{"compound": "IrSi4O10", "space_group": "P4/ncc, no. 130", "method": "BEEF-vdW", "unit cell volume [Å³]": 881.5, "number of atoms in the cell": 60, "volume per atom [Å³]": 14.69}
{"compound": "InB3N4", "space_group": "P-4m2, no. 115", "method": "GFN1-xTB (tight binding)", "conventional cell volume (8 atoms) [Å³]": 67.16}
{"compound": "Ga2AlAs3", "space_group": "P3m1, no. 156", "method": "CHGNet 0.3.0 (machine-learned potential)", "volume of the unit cell [Å³]": 142.2, "number of formula units Z": 1}
{"compound": "In3GaP2As2", "space_group": "Amm2, no. 38", "method": "CHGNet 0.3.0 (machine-learned potential)", "unit cell volume [Å³]": 421.4, "number of formula units Z": 2, "volume per atom [Å³]": 26.33}
{"compound": "Ba3Sb", "space_group": "C2/m, no. 12", "method": "r2SCAN+rVV10", "unit cell volume [Å³]": 796.0, "number of formula units Z": 4, "volume per atom [Å³]": 49.75}
{"compound": "NiAlTaO6", "space_group": "Pnn2, no. 34", "method": "r2SCAN+U", "volume of the unit cell (18 atoms) [Å³]": 184.0}
{"compound": "SiTa", "space_group": "I-4m2, no. 119", "method": "PET-OMAD-S (machine-learned potential)", "volume of the unit cell [Å³]": 65.78, "number of atoms in the cell": 4}
{"compound": "BaAl2Te4", "space_group": "P4/nbm, no. 125", "method": "DFT (r2SCAN)", "volume of the conventional unit cell (Z = 2) [Å³]": 504.7}
{"compound": "Ta4AlGe", "space_group": "I422, no. 97", "method": "PET-OMat-S (machine-learned potential)", "cell volume [Å³]": 205.4, "number of atoms in the cell": 12}
{"compound": "Ca5MgLa4", "space_group": "P2/m, no. 10", "method": "HISS", "unit cell volume [Å³]": 405.9, "number of atoms in the cell": 10, "volume per atom [Å³]": 40.59}
{"compound": "RuRh6Pt", "space_group": "P4/mmm, no. 123", "method": "DFT (r2SCAN)", "unit-cell volume [Å³]": 111.0, "number of atoms in the cell": 8, "volume per atom [Å³]": 13.88}
{"compound": "Ti4N", "space_group": "Cmmm, no. 65", "method": "DFT (PBEsol)", "cell volume (Z = 2) [Å³]": 142.2, "volume per atom [Å³]": 14.22}
{"compound": "TaW", "space_group": "Cmme, no. 67", "method": "PET-OMat-S (machine-learned potential)", "unit cell volume [Å³]": 136.9, "number of formula units Z": 4}
{"compound": "NbPF", "space_group": "Cmmm, no. 65", "method": "DFT (PBEsol)", "cell volume (12 atoms) [Å³]": 191.2}
{"compound": "Cd3ZnO4", "space_group": "Pmn2_1, no. 31", "method": "DFT (r2SCAN)", "cell volume [Å³]": 240.3, "number of formula units Z": 2}
{"compound": "KNbS3", "space_group": "Amm2, no. 38", "method": "DFT (r2SCAN)", "remark": "doubtful: it relaxed to a cell whose proportions differ from the given one's by over 8%", "unit cell volume (10 atoms) [Å³]": 252.0}